Computed values

Formula & Space group & Method & Result \\
\hline
orthorhombic CuIn & Cmcm, No. 63 & r2SCAN & mean Bader basin volume (Cu) 15.1 Å³; mean Bader basin volume (In) 19.8 Å³ \\
monoclinic La$_4$AuAsTe$_2$ & P2/m, No. 10 & r2SCAN+rVV10 & mean Bader basin volume (La) 24.0 Å³; mean Bader basin volume (Au) 37.9 Å³; mean Bader basin volume (As) 35.9 Å³; mean Bader basin volume (Te) 42.2 Å³ \\
monoclinic Sr$_2$Mg$_3$H$_{10}$ & C2/m, No. 12 & r2SCAN & mean Bader basin volume (Sr) 18.6 Å³; mean Bader basin volume (Mg) 5.6 Å³; mean Bader basin volume (H) 11.8 Å³ \\
tetragonal Mg$_4$PdZn$_3$ & P4/mmm, No. 123 & r2SCAN & mean Bader basin volume (Mg) 6.1 Å³; mean Bader basin volume (Pd) 28.0 Å³; mean Bader basin volume (Zn) 27.5 Å³ \\
LaNiIrAs2 & P4/nmm & r2SCAN & mean Bader basin volume (La) 20.6 Å³; mean Bader basin volume (Ni) 14.0 Å³; mean Bader basin volume (Ir) 20.5 Å³; mean Bader basin volume (As) 17.8 Å³ \\
monoclinic C$_{10}$H$_8$IN$_3$NiO & C2/m, No. 12 & r2SCAN+rVV10 & mean Bader basin volume (Ni) 13.5 Å³; mean Bader basin volume (C) 10.5 Å³; mean Bader basin volume (O) 17.9 Å³; mean Bader basin volume (N) 13.1 Å³; mean Bader basin volume (H) 6.5 Å³; mean Bader basin volume (I) 47.9 Å³ \\
LaPt4CuGa2 & R-3m & r2SCAN & mean Bader basin volume (La) 21.3 Å³; mean Bader basin volume (Pt) 21.1 Å³; mean Bader basin volume (Cu) 9.7 Å³; mean Bader basin volume (Ga) 12.0 Å³ \\
monoclinic CuIn$_2$F$_8$ & C2/m, No. 12 & r2SCAN+U & mean Bader basin volume (Cu) 9.0 Å³; mean Bader basin volume (In) 10.8 Å³; mean Bader basin volume (F) 13.5 Å³ \\
tetragonal K$_2$CoBr$_5$ & I4mm, No. 107 & r2SCAN+U+rVV10 & mean Bader basin volume (K) 22.5 Å³; mean Bader basin volume (Co) 12.2 Å³; mean Bader basin volume (Br) 37.0 Å³ \\
C-type ytterbium sesquioxide & - & r2SCAN & mean Bader basin volume (Yb) 12.7 Å³; mean Bader basin volume (O) 15.0 Å³ \\
Ba2Mg4In3Al & P-4m2 & r2SCAN & mean Bader basin volume (Ba) 30.7 Å³; mean Bader basin volume (Mg) 10.6 Å³; mean Bader basin volume (In) 50.0 Å³; mean Bader basin volume (Al) 39.0 Å³ \\
TiBr2 & P-3m1 & r2SCAN+U+rVV10 & mean Bader basin volume (Ti) 12.6 Å³; mean Bader basin volume (Br) 34.5 Å³ \\
tetragonal RhPd$_2$Pt & P4/mmm, No. 123 & r2SCAN & mean Bader basin volume (Rh) 14.5 Å³; mean Bader basin volume (Pd) 14.2 Å³; mean Bader basin volume (Pt) 16.4 Å³ \\
monoclinic Cs$_5$PaSe$_5$ & C2, No. 5 & r2SCAN+rVV10 & mean Bader basin volume (Cs) 40.2 Å³; mean Bader basin volume (Pa) 22.4 Å³; mean Bader basin volume (Se) 43.5 Å³ \\
triclinic C$_{12}$H$_7$ClFN$_3$ & P$\bar{1}$, No. 2 & r2SCAN+rVV10 & mean Bader basin volume (C) 9.8 Å³; mean Bader basin volume (H) 6.1 Å³; mean Bader basin volume (N) 13.3 Å³; mean Bader basin volume (Cl) 29.0 Å³; mean Bader basin volume (F) 16.3 Å³ \\
rhombohedral Ba$_4$RuRe$_2$O$_{12}$ & R$\bar{3}$m, No. 166 & r2SCAN & mean Bader basin volume (Ba) 21.1 Å³; mean Bader basin volume (Ru) 11.9 Å³; mean Bader basin volume (Re) 8.8 Å³; mean Bader basin volume (O) 12.1 Å³ \\
monoclinic ScGaSi & C2/m, No. 12 & r2SCAN & mean Bader basin volume (Sc) 11.6 Å³; mean Bader basin volume (Ga) 18.5 Å³; mean Bader basin volume (Si) 20.6 Å³ \\
Ca2NiPt4Sb3 & P-4m2 & r2SCAN & mean Bader basin volume (Ca) 14.4 Å³; mean Bader basin volume (Ni) 14.7 Å³; mean Bader basin volume (Pt) 25.4 Å³; mean Bader basin volume (Sb) 22.0 Å³ \\
SrRuF5 & C2/c & r2SCAN & mean Bader basin volume (Sr) 16.9 Å³; mean Bader basin volume (Ru) 12.8 Å³; mean Bader basin volume (F) 16.4 Å³ \\
orthorhombic Ba$_2$La$_3$Cr$_3$Ti$_2$O$_{15}$ & Cmmm, No. 65 & r2SCAN+U & mean Bader basin volume (Ba) 20.1 Å³; mean Bader basin volume (La) 17.7 Å³; mean Bader basin volume (Cr) 7.2 Å³; mean Bader basin volume (Ti) 6.7 Å³; mean Bader basin volume (O) 11.6 Å³ \\
tetragonal GdNi$_9$In$_2$ & P4/mbm, No. 127 & r2SCAN & mean Bader basin volume (Gd) 16.4 Å³; mean Bader basin volume (Ni) 12.5 Å³; mean Bader basin volume (In) 16.2 Å³ \\
monoclinic RbSe$_2$IO$_8$ & C2/m, No. 12 & r2SCAN & mean Bader basin volume (Rb) 27.1 Å³; mean Bader basin volume (Se) 8.4 Å³; mean Bader basin volume (I) 22.9 Å³; mean Bader basin volume (O) 16.8 Å³ \\
AgPdTeO6 & P-31c & r2SCAN & mean Bader basin volume (Ag) 15.1 Å³; mean Bader basin volume (Pd) 10.9 Å³; mean Bader basin volume (Te) 8.9 Å³; mean Bader basin volume (O) 12.5 Å³ \\
tetragonal TiTaNb$_2$ & P4/mmm, No. 123 & r2SCAN & mean Bader basin volume (Ti) 12.8 Å³; mean Bader basin volume (Ta) 19.2 Å³; mean Bader basin volume (Nb) 19.8 Å³ \\